Simulation summary

Formula & Symmetry & Functional & Remark & Result \\
\hline
Sc2Hf2BiSb & I4mm & r²SCAN & - & conventional cell volume 279.2 Å³; number of atoms in the cell 12 \\
Ga5As3Sb2 & Cm & GGA-PBE & - & volume of the conventional unit cell 525.4 Å³; number of formula units Z 2 \\
ZnGeTe & P3m1 & r²SCAN & - & cell volume (3 atoms) 67.51 Å³ \\
Y2Pd12BiAs & I4/mmm & SevenNet-0 (machine-learned potential) & - & cell volume 554.9 Å³; number of atoms in the cell 32 \\
Zr4RuRh & P4/mmm & MS-B86bl & - & unit cell volume 114.6 Å³; number of formula units Z 1; volume per atom 19.11 Å³ \\
Cu4CaCdSi2Te8 & Amm2 & PET-OMat-S (machine-learned potential) & - & unit cell volume 943.0 Å³; number of atoms in the cell 32 \\
In2Ga2SeTe3 & Fmm2 & SevenNet-l3i5 (machine-learned potential) & - & volume of the unit cell 981.2 Å³; number of formula units Z 4 \\
Rh2PdZn3 & P4/mmm & HSE & - & volume of the conventional unit cell (Z = 1) 81.76 Å³ \\
Zn2Ga3Ge5 & P2/c & r²SCAN & - & unit cell volume (Z = 8) 1576 Å³ \\
TiNi2In & P4/mmm & PET-OMat-S (machine-learned potential) & - & unit cell volume 58.60 Å³; number of formula units Z 1 \\
In2SbTe & P4/mmm & r²SCAN & - & unit-cell volume 116.1 Å³; number of atoms in the cell 4 \\
FeRu3Ga2 & Amm2 & GGA-PBEsol & doubtful: it relaxed to a cell whose proportions differ from the given one's by over 8% & unit cell volume (12 atoms) 156.8 Å³ \\
InAlAsSb & R3m & PET-OMat-S (machine-learned potential) & - & cell volume V (hexagonal axes) 356.7 Å³; number of atoms in the cell 12 \\
WMo2C3 & P-6m2 & GGA-PBEsol & - & volume of the unit cell 61.14 Å³; number of atoms in the cell 6 \\
Li2PbO3 & Cmc2_1 & MACE-MPA-0 (machine-learned potential) & - & volume of the unit cell (24 atoms) 311.8 Å³; volume per atom 12.99 Å³ \\
Hf2GeSiO8 & C2/m & GGA-PBE & - & cell volume 259.9 Å³; number of formula units Z 2 \\
BiSeI & Pnma & DFT-LDA & - & unit cell volume 365.1 Å³; number of formula units Z 4 \\
PtPdSi2 & Pmc2_1 & SevenNet-0 (machine-learned potential) & - & unit cell volume 122.3 Å³; number of atoms in the cell 8 \\
NaBiNiTeO6 & P2_1 & r2SCANh & - & conventional cell volume (Z = 2) 236.2 Å³ \\
YMo2N3 & P-31m & r²SCAN & - & volume of the conventional unit cell (Z = 6) 439.2 Å³; volume per atom 12.20 Å³ \\
Rb2TiWN4 & I-4 & HISS+SOC & - & unit cell volume 293.3 Å³; number of formula units Z 2 \\
Ga2Al3SbP4 & Cm & N12 & - & cell volume (20 atoms) 424.8 Å³ \\
Sr6ZrO8 & Fm-3m & PET-OMat-S+D3(BJ) (machine-learned potential) & - & unit cell volume 1044 Å³; number of formula units Z 4 \\
Ba6Mg7F26 & Immm & r2SCAN+rVV10 & - & unit cell volume 1047 Å³; number of atoms in the cell 78 \\
La2SnOS4 & Pbam & r2SCAN+rVV10 & - & volume of the unit cell 327.4 Å³; number of atoms in the cell 16 \\
GdH3 & P6_3/mmc & r²SCAN & - & conventional cell volume (Z = 2) 80.32 Å³; volume per atom 10.04 Å³ \\
Cr3Si-type Mo3Sn & - & r²SCAN & - & volume of the conventional unit cell (Z = 2) 132.1 Å³; volume per atom 16.51 Å³ \\
BaAg2O4 & I4_1/a & r²SCAN & - & unit cell volume (Z = 4) 422.8 Å³ \\
InSI & Pmmn & r2SCAN+rVV10 & - & volume of the unit cell (6 atoms) 184.6 Å³; volume per atom 30.77 Å³ \\
CsCl-type LuIr & - & r²SCAN & - & unit cell volume 37.34 Å³; number of formula units Z 1; volume per atom 18.67 Å³ \\
SrScIn & P4/nmm & optPBE-vdW & - & cell volume V 193.7 Å³; number of formula units Z 2; volume per atom 32.29 Å³ \\
Co2GaF7 & P63/mmc & r2SCAN+U & - & cell volume (20 atoms) 245.6 Å³ \\